Calculated properties

Compound, Space group, Functional, Remark, Result
Cs2Tl3Br5, C2/m, r2SCAN+rVV10, has imaginary modes, most imaginary phonon frequency -16 cm-1; highest phonon frequency 124 cm-1; highest longitudinal phonon frequency at gamma 124 cm-1
K3B6O10Br, R3m, r²SCAN, -, mean electron mass 0.52 m_e